Computed values

formula & symmetry & method & remark & result \\
\hline
rhombohedral cobalt(IV) oxide (CoO$_2$) & R-3m, no. 166 & HSE06+D3(BJ) & other calculations of this phase find no net moment & magnetic moment 1.00 μB/formula unit \\
monoclinic Ni$_2$NaKO$_4$ & P2$_1$/c, no. 14 & r2SCAN+U & the magnetic order is undecided & total magnetic moment 0.00 μB/formula unit \\